Computed values

Compound, Symmetry, Case, Method, Remark, Result
orthorhombic Mg2GeSe4, "Pnma, No. 62", -, r2SCAN meta-GGA, -, effective mass of holes in the b direction 0.82 m_e; hole effective mass along [100] 1.6 m_e; hole effective mass along c 2.1 m_e
rhombohedral Rb2HgNp3S8, "R3m, No. 160", -, r²SCAN+rVV10, -, n-type DOS effective mass 6.1 m_e; N_C (300 K) 3.8e+20 cm^-3; E(next same-spin CB) − E(lowest CB) 0.06 eV; hole effective mass m_p* 19 m_e; density-of-states mass m_d* for holes 9.8 m_e; valence band effective density of states N_v at 300 K 7.7e+20 cm^-3
hexagonal ZnZr4N3, "P63/mmc, No. 194", -, r2SCAN meta-GGA, -, bulk modulus K 180 GPa
hexagonal Sr3SbBO3, "P63/mmc, No. 194", "N dopant on an O site, at the allowed chemical potentials that minimize its formation energy", r²SCAN with HSE06 band edges, further charges may be stable, E_form at the VBM (q = 0) 1.21 eV; E_form at the VBM (q = -1) 2.14 eV
BaSr2AlO4F, I4/mcm, S on F's site, r²SCAN with HSE06 band edges, -, charge-state transition level (0/1−) referenced to the VBM 1.02 eV; charge-state transition level (0/1−) under the CBM 5.09 eV
tetragonal LiRuBr4, "I-4, No. 82", -, r2SCAN meta-GGA, "doubtful: a missing or small moment may come from starting with too little spin, or none", minimum optical phonon frequency ω_min at the Γ point (imaginary modes negative) -148.9 1/cm
tetragonal YPdPt4Al2, "I4/mmm, No. 139", -, r2SCAN meta-GGA, -, DOS at E_F with SOC 0.20 per eV per atom
monoclinic Pd4Cu2Au3, "C2/m, No. 12", -, r2SCAN meta-GGA, -, ⟨ε_2^inter⟩ (800–2500 nm) 36
triclinic C20H16MnN6O10, "P-1, No. 2", -, r²SCAN+rVV10, -, valence band effective density of states N_v at 300 K 8.5e+20 cm^-3; energy offset ΔE to the next same-spin valence band 0.47 eV; energy separation between the spin-up and spin-down valence-band maxima 1.45 eV
tetragonal Rh5SnAs, "P4/mmm, No. 123", -, r2SCAN meta-GGA, -, "free-carrier plasma frequency 4.29 eV; v_F,rms 3.44 ×10⁵ m/s; ρλ 10.1 ×10⁻¹⁶ Ω m²; minimum plasma frequency 4.12 eV; maximum plasma frequency 4.60 eV; resistivity–mean free path product along the best axis 8.46 ×10⁻¹⁶ Ω m²"
tetragonal CuZnSi4O10, "P4/ncc, No. 130", -, HSE06 hybrid DFT, -, largest sphere-integrated Cu moment magnitude 0.77 μB
B2 TmZn, -, -, r2SCAN meta-GGA, -, real part of the relative permittivity at 633 nm 2.0; dielectric loss factor ε″ at 633 nm wavelength 18
orthorhombic hafnium diarsenide, "Pnma, No. 62", -, r2SCAN meta-GGA, -, C44 70.2 GPa; C55 83.3 GPa; C66 105 GPa
rhombohedral PdPbF6, "R-3m, No. 166", -, HSE06+BSE, -, lowest optically allowed excitonic transition energy 2.893 eV
RbSbS2, P-1, "Cr on Sb's site, site 2i at 0.28 0.99 0.59", HSE06 hybrid DFT, further charges may be stable, charge-state transition level (1+/0) referenced to the VBM 0.24 eV; charge-state transition level (1+/0) under the CBM 2.45 eV; charge-state transition level (0/1−) referenced to the VBM 1.35 eV; charge-state transition level (0/1−) under the CBM 1.34 eV
ordered Hf0.5Zr0.5O2, "Pc, No. 7", "Hf vacancy neighboring a Ta dopant on a Hf site, alloy in an ordered configuration", HSE06 hybrid DFT, the host may rearrange around Ta_Hf–v_Hf(+1); v_Hf(0) can rearrange into a lower defect; the host may rearrange around v_Hf(0); v_Hf can rearrange into a lower defect, "E_bind (Fermi level at the host's own trapped hole's level, isolated defects minus complex) 0.33 eV"
AlPS4, I222, -, GW (G0W0@r²SCAN), -, calculated energy gap 4.59 eV
PdAl31Bi16P16, C2, -, r²SCAN+rVV10, -, atomic volume 25.3 Å3/atom
monoclinic Sr2SnGeTe4(001), "P2/m, No. 10", "terminated by a half-occupied layer of SnGe over 2 Te, from the bulk band edges", HSE06 hybrid DFT, -, E_vac − E_CBM 3.17 eV
tetragonal SrIr4B4(100), "P42/n, No. 86", -, r2SCAN meta-GGA, -, WF 3.10 eV
rhombohedral K3Tl3SrI8, "R-3m, No. 166", -, r²SCAN+rVV10, -, centroid of the occupied I 5p PDOS (E_VBM = 0) -1.18 eV
triclinic barium hexatitanate, "P-1, No. 2", -, r2SCAN meta-GGA, -, n-type DOS effective mass 9.4 m_e; N_C (300 K) 7.2e+20 cm^-3; gap to the next-higher conduction band 0.00 eV; hole effective mass m_p* 4.1 m_e; density-of-states mass m_d* for holes 3.8 m_e; valence band effective density of states N_v at 300 K 1.9e+20 cm^-3
rhombohedral La6CmO12, "R-3, No. 148", -, r2SCAN meta-GGA, -, atomic volume 16.6 Å3/atom
langasite-type Ca3Al3NbSi2O14, -, "N dopant on an O site, at (0.09, 0.23, 0.76), Wyckoff 6g, synthesis conditions most conducive to this defect", r²SCAN with HSE06 band edges, -, formation energy ΔE_f with the Fermi level at the center of the bandgap 2.24 eV